## Na4(OCN)I3 (Pnma, No. 62)
r²SCAN results
unit cell volume: 1042 Å³
number of formula units Z: 4
volume per atom: 26.04 Å³

## Ta3TiC4 (Pm-3m, No. 221)
PET-MAD-S 1.6 (machine-learned potential) results
unit cell volume: 87.06 Å³
number of atoms in the cell: 8

## In2Ga2Te3S (Cm)
r²SCAN results
remark: doubtful: the cells may differ in a second way, such as a distortion that only some of them made, so their differences needn't come from the stated change
unit cell volume: 469.7 Å³
number of atoms in the cell: 16
volume per atom: 29.36 Å³

## Ga2Al4P3As3 (Cm, No. 8)
GGA-PBEsol results
unit cell volume (24 atoms): 517.8 Å³

## HfTi5C6 (C2/m, No. 12)
r²SCAN results
conventional cell volume: 253.2 Å³
number of atoms in the cell: 24
volume per atom: 10.55 Å³

## CdHgSeTe (P3m1, No. 156)
r²SCAN results
unit cell volume: 129.4 Å³
number of atoms in the cell: 4
volume per atom: 32.35 Å³

## MgZn3Se2Te2 (Cmm2, No. 35)
r²SCAN results
unit-cell volume: 423.5 Å³
number of atoms in the cell: 16

## Sr2LuSbO6 (C2/m)
GGA-PBEsol results
unit-cell volume (Z = 2): 274.2 Å³

## Y2Ag2Au (I4/mmm, No. 139)
r²SCAN results
cell volume V: 219.6 Å³
number of atoms in the cell: 10

## Y3CuO6 (P-1, No. 2)
r²SCAN+rVV10 results
cell volume V (10 atoms): 127.4 Å³

## melilite-type Sr2MgSi2O7
GGA-PBEsol results
volume of the conventional unit cell: 330.7 Å³
number of formula units Z: 2

## ScMnPt2 (P4/mmm, No. 123)
SevenNet-0 (machine-learned potential) results
cell volume V: 65.37 Å³
number of formula units Z: 1

## Ce3Ni2B2N3 (I4/mmm, No. 139)
PET-OMat-S (machine-learned potential) results
cell volume (20 atoms): 258.5 Å³

## BaIn2P2 (P63/mmc, No. 194)
r²SCAN results
unit cell volume: 281.3 Å³
number of atoms in the cell: 10

## Sr3CuCrO6 (C2/c)
PBE+U results
unit cell volume (44 atoms): 618.2 Å³

## Cd4Se3Te (P4/mmm)
rev-vdW-DF2 results
volume of the conventional unit cell (8 atoms): 195.8 Å³
volume per atom: 24.48 Å³

## Sr2MgO2I2 (C2/m, No. 12)
r²SCAN results
unit cell volume: 350.9 Å³
number of atoms in the cell: 14

## rock-salt RbCl
GGA-PBEsol results
volume of the unit cell: 279.9 Å³
number of formula units Z: 4

## Sr3CuFe2O8 (P4/mmm, No. 123)
r²SCAN results
volume of the conventional unit cell: 171.9 Å³
number of atoms in the cell: 14

## Zr2Ir3Si4 (Cmce, No. 64)
GGA-PBEsol results
unit cell volume: 539.6 Å³
number of formula units Z: 4

## CuSbPBr (P3m1, No. 156)
MACE-MPA-0+D3(BJ) (machine-learned potential) results
cell volume V (4 atoms): 84.30 Å³

## MoSeTe (P-6m2, No. 187)
MACE-MPA-0+D3(BJ) (machine-learned potential) results
conventional cell volume (6 atoms): 133.5 Å³

## ZrNbCN (P3m1, No. 156)
PET-MAD-S 1.6 (machine-learned potential) results
unit cell volume (4 atoms): 46.77 Å³

## Ti2N (P-3m1, No. 164)
GFN1-xTB (tight binding) results
unit cell volume (3 atoms): 36.30 Å³

## ordered Al0.5Ga0.5N (P4/mmm, No. 123)
PET-OMat-S (machine-learned potential) results
unit cell volume (4 atoms): 36.39 Å³
volume per atom: 9.097 Å³

## Zn2HgBiI3 (Pm)
GGA-PBEsol results
cell volume: 258.6 Å³
number of formula units Z: 1
volume per atom: 36.94 Å³

## LiEuTbS3 (C2/m)
r²SCAN results
cell volume: 527.0 Å³
number of atoms in the cell: 24

## Ti (Im-3m)
GGA-PBE results
volume of the unit cell: 34.37 Å³
number of atoms in the cell: 2

## Ca3PdZn8 (C2/m, No. 12)
r²SCAN results
unit cell volume (Z = 2): 434.8 Å³

## Mg2BiN (R-3m, No. 166)
HSE12+SOC results
conventional cell volume (hexagonal axes, 12 atoms): 209.1 Å³

## MgAl2O4 spinel
r²SCAN0 results
cell volume (Z = 8): 518.0 Å³

## W3SiC4 (P-43m, No. 215)
GGA-PBE results
unit cell volume (8 atoms): 100.2 Å³